First-principles data

compound; space group; functional; result
rhombohedral Sc2Hf3N4; R-3m; r²SCAN; "volume of the conventional unit cell (hexagonal axes) 344.2 Å³; number of formula units Z 3; volume per atom 12.75 Å³"
hexagonal Y3CuGa2Al3; P-62m; r²SCAN; "volume of the conventional unit cell 177.8 Å³; number of formula units Z 1"
monoclinic NbW2Mo; P2/m; r²SCAN; volume of the conventional unit cell (Z = 1) 65.21 Å³
LiHg(BF4)F2; P1; r²SCAN; "volume of the conventional unit cell 121.2 Å³; number of atoms in the cell 9; volume per atom 13.47 Å³"
orthorhombic lithium metasilicate; Cmc2_1; GGA-PBE; "volume of the conventional unit cell 243.1 Å³; number of formula units Z 4"
tetragonal lanthanum orthoantimonate; I4_1/a; GGA-PBEsol; "volume of the conventional unit cell 338.0 Å³; number of formula units Z 4; volume per atom 14.08 Å³"
tetragonal AgZnGaS3; I-42d; r2SCAN+rVV10; "volume of the conventional unit cell (48 atoms) 986.4 Å³; volume per atom 20.55 Å³"
RhSb2; P21/c; r2SCAN+rVV10; "volume of the conventional unit cell 262.8 Å³; number of formula units Z 4"
rhombohedral PdRh3Te6; R3; r²SCAN; volume of the conventional unit cell (hexagonal axes, Z = 3) 710.4 Å³
alpha-Sr2VO4; I4/mmm; r²SCAN; "volume of the conventional unit cell 182.8 Å³; number of formula units Z 2"
hexagonal LiLuMo3O8; P6_3mc; r2SCAN+U; "volume of the conventional unit cell 301.9 Å³; number of atoms in the cell 26"
La3Cu3Bi4; I-43d; r2SCANh; "volume of the conventional unit cell 1022 Å³; number of atoms in the cell 40"
hexagonal NaMg5; P6/mmm; r²SCAN; "volume of the conventional unit cell (6 atoms) 161.5 Å³; volume per atom 26.91 Å³"
monoclinic Ra2P2S6; P2_1/c; r2SCAN+rVV10; "volume of the conventional unit cell (Z = 2) 525.4 Å³; volume per atom 26.27 Å³"
Mg2HgO3; P-6m2; GGA-PBEsol; volume of the conventional unit cell (12 atoms) 162.1 Å³
tetragonal ZrTiAu; I4mm; DFT-LDA; "volume of the conventional unit cell 108.3 Å³; number of formula units Z 2"
trigonal Ca3SCl; P-3m1; vdW-DF3-opt2; "volume of the conventional unit cell 298.6 Å³; number of formula units Z 2"
B2 CoAl; Pm-3m; AM05; volume of the conventional unit cell (Z = 1) 22.47 Å³
monoclinic CsYSnTe3; P2_1/m; r2SCAN+rVV10; volume of the conventional unit cell (Z = 2) 481.4 Å³
cubic CdZnAl4O8; F-43m; optB88-vdW; "volume of the conventional unit cell 583.1 Å³; number of formula units Z 4"
tetragonal HfPd6Zn; P4/mmm; r²SCAN; volume of the conventional unit cell (Z = 1) 121.5 Å³
tetragonal Fe3Pt4Cu; P4/mmm; r²SCAN; "volume of the conventional unit cell 110.3 Å³; number of formula units Z 1; volume per atom 13.79 Å³"
tetragonal Tl2PbCdTe4; I-42m; r2SCAN+rVV10; "volume of the conventional unit cell 523.0 Å³; number of atoms in the cell 16"
CaPdBi2; P4/nmm; r2SCAN+rVV10; "volume of the conventional unit cell 205.7 Å³; number of formula units Z 2; volume per atom 25.71 Å³"